Calculations on alfredopetrovite (Al2(SeO3)3·6H2O) with r2SCAN+rVV10 yield an energy above hull (E_hull) of 2 meV atom⁻¹, a cohesive energy per atom of 4.08 eV atom⁻¹ and a calculated density of 2.60 g/cm^3.

With DFT-r2SCAN, we obtain for ScRa2O3Cl (space group P4/nmm) a formation energy per atom of -3.19 eV atom⁻¹.

With DFT-r2SCAN, we obtain for Rh2Zr (space group Pnma) a C44 of 54.9 GPa, a C55 of 50.2 GPa and a C66 of 58.5 GPa.

Calculations on Cs2Li4PSb (space group Pmm2) with PBEsol+D3(BJ)+SOC yield a formation energy per atom of -0.59 eV atom⁻¹.

Calculations on the H interstitial (H(i)) in Cd3HgCl8 (space group R-3m) (growth conditions giving the lowest defect formation energy) with r2SCAN+rVV10 with HSE06 band edges (remark: further charges may be stable) yield a formation energy (charge +1, Fermi level at VBM) of -0.80 eV and a formation energy (charge -1, Fermi level at VBM) of 4.59 eV.

Calculations on Al2SiTe (space group I-42d) (sheared by +2.25% between the [001] and [100] axes) with PBE0 yield a calculated bandgap of 2.19 eV.

With r2SCAN+rVV10, we obtain for Pb3Sb2Te2S4 (space group R-3m) a bulk elastic modulus of 40 GPa.

With band alignment in G0W0 (on r2SCAN's bands), we obtain for the (0001) surface of La4Ti3O12 (space group R-3) a surface ionisation potential of the most stable crystal face from one-shot GW of 6.35 eV.

Calculations on YAu5 (space group F-43m) with MACE-MPA-0 (machine-learned potential) yield a formation energy per atom of -0.44 eV atom⁻¹.

Calculations on C16 copper dialuminide (at a temperature of 300 K) with DFT-r2SCAN yield a median heat-carrier MFP of 24 nm, a κ-weighted median phonon speed of 3.1 km s⁻¹ and a median τph (heat carriers) of 6.8 ps.

Calculations on Cu2Ir2Ca3Si4 (space group Immm) with DFT-r2SCAN yield a CIELAB lightness of 77, a CIE 1976 a* coordinate of -1, a CIE 1976 b* coordinate of 8 and a C* (CIELAB color) of 8.

With DFT-r2SCAN, we obtain for In7CuBa2 (space group P-4m2) an ωp of 3.91 eV, a root-mean-square Fermi velocity of 6.81 ×10⁵ m/s, a ρλ of 23.0 ×10⁻¹⁶ Ω m², a lowest Drude plasma frequency of 2.86 eV, a maximum plasma energy ħω_p of 4.34 eV and a resistivity × MFP along the best axis of 18.8 ×10⁻¹⁶ Ω m².

Calculations on Sc2MgZnGa2 (space group P-6m2) with DFT-r2SCAN yield a density of states at the Fermi energy of 0.63 per eV per atom.

With DFT-r2SCAN, we obtain for BiTiSbO6 (space group P-31c) a dNN(Ti–O) of 1.97 Å, a dNN(Sb–O) of 1.98 Å and a dNN(Bi–O) of 2.39 Å.

With DFT-r2SCAN, we obtain for Cu4KSb2 (space group R-3m) a width of the energy range where the principal components of Re ε differ in sign of 0.94 eV and an absorptive part ε2 of the interband dielectric function averaged from 800 to 2500 nm of 5.1.

Calculations on Hg3Na4CsF12 (space group Im-3) with DFT-r2SCAN yield a fluorine electric field gradient (EFG) asymmetry parameter of 0.01.